Compound, Symmetry, Case, Theory, Remark, Result, lab value
monoclinic RbEuTe2O8, No. 15, -, DFT-r2SCAN, -, magnetisation 0.43 T, -
monoclinic Ca11Zn6Sb12, No. 12, 121Sb Mössbauer parameters, r2SCAN+rVV10, -, mean isomer shift against InSb 1.11 mm/s, -
amorphous Y33Ti28Si20Ta19 oxide, -, -, DFT-r2SCAN, a learned potential made the glass, static dielectric constant 17.358, -
P6/mmm TiB2(0001) on P63mc AlN(0001)A, -, -, r2SCAN+rVV10, this method failed a lab check: work of separation, work of separation 4.62 J/m², -
rhombohedral Y2Rh3Cu, No. 166, -, DFT-r2SCAN, -, resistivity at 300 K 29 μΩ cm, -
FeCu2, I4/mmm, -, DFT-r2SCAN, -, resistivity times mean free path along worst axis 8.08 ×10⁻¹⁶ Ω m²; spin polarisation of current 36 %, -
Ba2InSbS5, Cmc21, -, HSE06+SOC, -, "undoped conductivity over relaxation time (a, 900 K) 0.00022 ×10¹⁸ per Ω m s; undoped conductivity over relaxation time (b, 900 K) 1.4e-05 ×10¹⁸ per Ω m s; undoped conductivity over relaxation time (c, 900 K) 5.1e-05 ×10¹⁸ per Ω m s", -
V2WMo5, I4/mmm, -, DFT-r2SCAN, -, states at the Fermi level per eV per atom of its element (V 3d) 0.43; states at the Fermi level per eV per atom of its element (W 5d) 0.24; states at the Fermi level per eV per atom of its element (Mo 4d) 0.34, -
monoclinic InCl2Br, No. 12, -, rVV10, -, volume 28 Å³/atom, -
orthorhombic Au2CdGeTe4, No. 42, -, vdW-DF2, -, density of states within about 0.4 eV of the Fermi level 0.242 states/eV per atom, -
monoclinic Pb4Sn2SbAsO13, No. 5, (001) surface, DFT-r2SCAN, -, surface ionization energy 6.7 eV, -
triclinic ordered AgCd0.5Zn1.5AlS4, No. 1, -, DFT-r2SCAN, -, volume 21 Å³/atom, -
Fr2TlInCl6, Fm-3m, -, r2SCAN+rVV10, -, volume 33 Å³/atom, -
rhombohedral Er2Fe17C3, No. 166, -, DFT-r2SCAN, -, states at the Fermi level per eV per atom of its element (Er 5d) 0.49; states at the Fermi level per eV per atom of its element (Fe 3d) 0.41; states at the Fermi level per eV per atom of its element (C 2p) 0.61, -
monoclinic TlAuZrTe3, No. 11, -, r2SCAN+rVV10, -, calculated band gap 0.3 eV, -
monoclinic ordered CdSiP0.5As1.5, No. 8, ordered P1 structure with 50% unlike-atom pairs, GAM, doubtful: it includes the strain energy of another functional's geometry, formation energy 0.1 eV/atom, -
SrPd2Ga2, P4/nmm, -, DFT-r2SCAN, -, field gradient Vzz (Sr) 0.61 ×10²¹ V/m²; field gradient's asymmetry (Sr) 0.00; quadrupole coupling size (Sr) 4.46 MHz; highest NQR line (Sr) 0.744 MHz, -
orthorhombic bismuth antimonide, No. 44, -, r2SCAN+rVV10, -, states at the Fermi level 0.029 per eV per atom, -
monoclinic Eu2MgReO6, No. 14, -, DFT-r2SCAN, -, plasma frequency 0.63 eV; rms Fermi velocity 0.54 ×10⁵ m/s; resistivity times mean free path 74.2 ×10⁻¹⁶ Ω m²; lowest plasma frequency 0.54 eV; highest plasma frequency 0.68 eV; resistivity times mean free path along best axis 65.8 ×10⁻¹⁶ Ω m², -
C16H14CuI2N2O5, P-1, -, r2SCAN+rVV10, -, magnetic moment 0.0 μB/atom, -
triclinic C10H8O3, No. 2, -, r2SCAN+rVV10, -, elastic constant (C44) 8.7 GPa; elastic constant (C55) 5.0 GPa; elastic constant (C66) 7.0 GPa; elastic constant (C14) 0.2 GPa; elastic constant (C15) 1.6 GPa; elastic constant (C16) -1.4 GPa, -
orthorhombic La4ScAg3, No. 47, -, DFT-r2SCAN, -, plasma frequency 2.88 eV; rms Fermi velocity 3.11 ×10⁵ m/s; resistivity times mean free path 19.8 ×10⁻¹⁶ Ω m²; lowest plasma frequency 2.57 eV; highest plasma frequency 3.29 eV; resistivity times mean free path along best axis 15.7 ×10⁻¹⁶ Ω m², -
Ti2AuN MAX phase, -, -, DFT-r2SCAN, -, formation energy -1.2 eV/atom, -
orthorhombic silicon arsenide, No. 36, -, r2SCAN+rVV10, -, energy above hull 0.0 meV/atom; cohesive energy 4.05 eV/atom; density 3.72 g/cm³, SiAs (C2/m): density 3.76 g/cm³
orthorhombic BaPdIn2, No. 63, -, PET-MAD-S 1.6 (machine-learned potential), -, lowest optical phonon at the zone centre (negative if imaginary) 48.65 cm⁻¹, -
rhombohedral CdGa4P4S, No. 160, "vacancy on the P sublattice (VP), 3a (0, 0, 0.05)", r2SCAN with HSE06 band edges, further charges may be stable, transition level above valence band (-1/-2) 2.22 eV; transition level below conduction band (-1/-2) 0.14 eV, -
monoclinic Ho2Al3Si2, No. 12, "(001) surface, outermost layer a half-occupied layer of Al, subsurface Al and Ho", DFT-r2SCAN, -, work function 4.4 eV, -
ScNi5, Cmmm, -, DFT-r2SCAN, -, colour CIELAB (L*) 81; colour CIELAB (a*) 1; colour CIELAB (b*) 4; colour CIELAB (C*) 4, -
Rb2Mg3GeP4, C222, -, DFT-HSE06, -, lattice constant a 5.990 Å; lattice constant b 14.42 Å; lattice constant c 5.997 Å, -
PrEr3S6, P21/m, -, DFT-r2SCAN, -, "rms displacement at 298 K (S, a) 0.085 Å; rms displacement at 298 K (S, b) 0.085 Å; rms displacement at 298 K (S, c) 0.084 Å", -
cubic Mn22NiC6, No. 225, -, DFT-r2SCAN, -, field gradient Vzz (Ni) 0.34 ×10²¹ V/m²; field gradient's asymmetry (Ni) 0.23; quadrupole coupling size (Ni) 1.32 MHz; highest NQR line (Ni) 0.668 MHz; field gradient Vzz (C) 0.65 ×10²¹ V/m²; field gradient's asymmetry (C) 0.27, -
RuAs4, P-1, -, DFT-r2SCAN, -, mean Bader charge (Ru) 0.07 e; mean Bader charge (As) -0.02 e, -